Calculated properties

| Compound | Symmetry | Method | Result |
|---|---|---|---|
| NdYO3 | No. 62 | r2SCAN meta-GGA | unit cell volume (Z = 4) 297.4 Å³ |
| LaScNb2O8 | No. 82 | DFT (PBE) | unit cell volume (24 atoms) 305.7 Å³; volume per atom 12.74 Å³ |
| 6H-SiC | - | non-SCC DFTB (tight binding) | unit cell volume (Z = 6) 126.5 Å³; volume per atom 10.54 Å³ |
| Ba2ZrGeO6 | No. 123 | rigid-ion Morse (force field) | unit cell volume 133.3 Å³; number of atoms in the cell 10 |
| Tl2SrTe2 | No. 166 | rev-vdW-DF2 | unit cell volume (hexagonal axes, 15 atoms) 550.5 Å³; volume per atom 36.70 Å³ |
| ZrSe2 | No. 29 | PET-OMAD-S (machine-learned potential) | unit cell volume (12 atoms) 269.4 Å³ |
| BaMgFeH6 | F-43m | SevenNet-0 (machine-learned potential) | unit cell volume (36 atoms) 388.4 Å³ |
| AuGeTe | No. 198 | r2SCAN+rVV10 | unit cell volume (Z = 4) 277.6 Å³ |
| HfZrMo2N4 | Pmm2 | DFT (PBEsol) | unit cell volume 85.01 Å³; number of formula units Z 1; volume per atom 10.63 Å³ |
| Cd4BeSe2Te3 | No. 44 | BEEF-vdW | unit cell volume 629.7 Å³; number of formula units Z 2 |
| Mg2I3Cl | No. 12 | r2SCAN+rVV10 | unit cell volume 785.0 Å³; number of atoms in the cell 24 |
| DyMg3Ni8 | No. 160 | r2SCAN meta-GGA | unit cell volume (hexagonal axes) 480.2 Å³; number of formula units Z 3 |
| AgMg8Cd7Te16 | No. 6 | r2SCAN meta-GGA | unit cell volume (32 atoms) 1098 Å³ |
| TiMnFe4Si2 | P4/mmm | DFT (PBE) | unit cell volume 89.60 Å³; number of atoms in the cell 8 |
| Fe3Pt2PdNi2 | Pmmm | EAM (force field) | unit cell volume 98.35 Å³; number of formula units Z 1 |
| NiAgCu2 | No. 139 | DFT (PBEsol) | unit cell volume (8 atoms) 99.11 Å³ |